Calculated properties

| Formula | Symmetry | Functional | Remark | Result |
|---|---|---|---|---|
| Mg2Pt9Pd | P4/mmm, No. 123 | PBEsol | - | cell volume (12 atoms) 178.9 Å³; volume per atom 14.91 Å³ |
| NaBiSn2O6 | R3, No. 146 | LDA | - | cell volume (hexagonal axes, Z = 3) 380.7 Å³ |
| wurtzite cadmium telluride | P6_3mc, No. 186 | bond-order (force field) | - | cell volume 136.4 Å³; number of formula units Z 2 |
| La2FeAlO6 | P4/mmm, No. 123 | PBEsol | - | cell volume 108.4 Å³; number of atoms in the cell 10 |
| Ga3AlP2Sb2 | P3m1, No. 156 | PBEsol | - | cell volume 193.6 Å³; number of formula units Z 1 |
| GeSiCSn | R3m | PET-OMAD-S (machine-learned potential) | - | cell volume (hexagonal axes) 219.8 Å³; number of atoms in the cell 12 |
| ScRhCoCd | Imm2 | r²SCAN | doubtful | cell volume (8 atoms) 128.2 Å³ |
| B13P2 | R-3m, No. 166 | PBEsol | - | cell volume (hexagonal axes, Z = 3) 399.1 Å³; volume per atom 8.869 Å³ |
| Ge3Si5 | Cm | LDA | - | cell volume 330.0 Å³; number of formula units Z 2 |
| KLaTi2O6 | Imm2 | r2SCAN+D3(BJ) | - | cell volume 235.6 Å³; number of formula units Z 2 |
| LaHfSbO5 | P2, No. 3 | r2SCAN+rVV10 | - | cell volume 945.9 Å³; number of atoms in the cell 64 |
| HfMnRuAl | F-43m, No. 216 | r²SCAN | - | cell volume (Z = 4) 250.7 Å³ |
| Pu2Pt2In | P4/mbm, No. 127 | r²SCAN | - | cell volume 227.9 Å³; number of formula units Z 2 |
| Ba2ZnS3 | Pnma, No. 62 | PBE | - | cell volume (24 atoms) 660.2 Å³ |
| MgZnSn | F-43m, No. 216 | r²SCAN | - | cell volume (Z = 4) 259.3 Å³ |
| hcp Al | P63/mmc | r2SCAN-L | - | cell volume (2 atoms) 31.51 Å³ |
| AgGeTaO5 | C2/c | r²SCAN | - | cell volume (32 atoms) 420.8 Å³; volume per atom 13.15 Å³ |
| Fe3PtPdNi7 | Pmm2, No. 25 | EAM (force field) | - | cell volume (12 atoms) 139.4 Å³ |
| BaAuO2 | C2/m | r²SCAN | - | cell volume (Z = 4) 288.8 Å³ |
| As2SSe2 | R-3m, No. 166 | HSE06+D3 | - | cell volume (hexagonal axes) 328.3 Å³; number of formula units Z 3 |
| K6NiO4 | P6_3mc, No. 186 | PBE+U | - | cell volume 423.7 Å³; number of atoms in the cell 22 |
| Na3LaCl6 | R-3 | r²SCAN | - | cell volume (hexagonal axes) 849.2 Å³; number of formula units Z 3 |
| Li2TaNbO6 | Pmm2, No. 25 | CHGNet 0.3.0 (machine-learned potential) | - | cell volume (10 atoms) 129.0 Å³ |
| Li4CaCdSn2 | R-3m | MACE-MPA-0 (machine-learned potential) | - | cell volume (hexagonal axes, 24 atoms) 495.1 Å³ |